According to PET-OMat-S (machine-learned potential), NaCl-type yttrium monosulfide (+2% strain applied along the [110] axis) (remark: without LO-TO splitting) has a highest zone-center phonon of 282 cm-1. According to DFT-PBEsol, ZrCd2Al (Fm-3m, cubic) (remark: without LO-TO splitting) has a highest zone-center phonon of 184 cm-1. At the DFT (LDA) level, cubic tantalum monocarbide (external pressure of 2.5 GPa) (remark: without LO-TO splitting) shows a highest zone-center phonon of 576 cm-1. At the DFT-PBEsol level, sodium hydrogen fluoride (R-3m, rhombohedral) (remark: without LO-TO splitting) shows a highest zone-center phonon of 1846 cm-1. Experiment gives NaHF2 (R-3m) a highest zone-centre phonon of 1500 cm⁻¹ (A2u, HF2 asymmetric stretch, broad band, vibrational and neutron spectroscopy).